First-principles data

Task: estimate the SevenNet-l3i5 (machine-learned potential) result for SnSiO4 (I41md).
Answer: volume of the unit cell 248.3 Å³ and number of formula units Z 4

Q: What does DFT (PBEsol) give for MnAuF6 (R-3)?
A: The volume of the unit cell (hexagonal axes) is 311.7 Å³, the number of formula units Z is 3 and the volume per atom is 12.99 Å³.

Q: What does vdW-DF2 give for spinel Yb2CdS4?
A: The volume of the unit cell is 1504 Å³ and the number of formula units Z is 8.

Task: estimate the r2SCAN meta-GGA result for AlB2-type HoB2.
Answer: volume of the unit cell 35.64 Å³, number of atoms in the cell 3 and volume per atom 11.88 Å³

Q: What does PBEsol+D3(BJ) give for chalcopyrite AgGaS2?
A: The volume of the unit cell is 330.2 Å³, the number of formula units Z is 4 and the volume per atom is 20.63 Å³.

Q: What does DFT (PBEsol) give for LuCoC2 (Amm2)?
A: The volume of the unit cell is 88.40 Å³ and the number of formula units Z is 2.

Q: What does r²SCAN+rVV10 give for K3LiMg4Te4Cl4 (P-43m)?
A: The volume of the unit cell is 490.6 Å³ and the number of atoms in the cell is 16.

Task: estimate the r2SCAN meta-GGA result for LiBiCu2F8 (I422).
Answer: volume of the unit cell 293.0 Å³ and number of atoms in the cell 24

Q: What does PBEsol+D3(BJ) give for Cs3RbAu2P2 (Pm)?
A: The volume of the unit cell is 239.4 Å³, the number of formula units Z is 1 and the volume per atom is 29.92 Å³.

Q: What does rev-vdW-DF2 give for SbAlI6 (C2/m)?
A: The volume of the unit cell is 1337 Å³ and the number of atoms in the cell is 32.

Task: estimate the r2SCAN meta-GGA result for Heusler Pd2MnGe.
Answer: volume of the unit cell (Z = 4) 236.8 Å³

Q: What does DFT (PBEsol) give for CdCuVO4 (Cm) (remark: doubtful)?
A: The volume of the unit cell (14 atoms) is 157.1 Å³.

Task: estimate the DFT (PBEsol) result for MgPd6Au (P4/mmm).
Answer: volume of the unit cell 119.9 Å³ and number of atoms in the cell 8

Q: What does HSE06 hybrid DFT give for Ti2Al3Ag3 (Pm) (remark: doubtful: the cells may differ in a second way, such as a distortion that only some of them made, so their differences needn't come from the stated change)?
A: The volume of the unit cell (8 atoms) is 132.6 Å³.

Task: estimate the r2SCAN meta-GGA result for Pd5AgTe (P4/mmm).
Answer: volume of the unit cell 120.3 Å³, number of formula units Z 1 and volume per atom 17.18 Å³

Q: What does r²SCAN+rVV10 give for SnBiAs2 (R3m)?
A: The volume of the unit cell (hexagonal axes) is 319.3 Å³ and the number of formula units Z is 3.